Ni$_{2}$Cu$_{5}$Sn$_{4}$Ge$_{2}$Sb$_{2}$ in P$\bar{3}$m1; r2SCAN; net moment per formula unit: 0.00 μB
Sn$_{3}$GeO$_{8}$ in P2; r2SCAN; net moment per formula unit: 0.00 μB
Ag$_{2}$HfSiO$_{5}$ in Pnma; r2SCAN; net moment per formula unit: 0.00 μB
MgSbTe in Cm; r²SCAN+rVV10; net moment per formula unit: 0.00 μB
CsGeCl3 in P63mc; HSEsol; net moment per formula unit: 0.00 μB
Re$_{2}$S$_{3}$Te in P3m1; PBE (remark: another spin order may be lower); net moment per formula unit: 0.55 μB
CrTl in Fd$\bar{3}$m; HSE06; net moment per formula unit: 0.00 μB
HF in Cmc21; r2SCAN; net moment per formula unit: 0.00 μB